CuZnGa3 in C2/m by r2SCAN => cell volume 328.8 Å³, number of formula units Z 4, volume per atom 16.44 Å³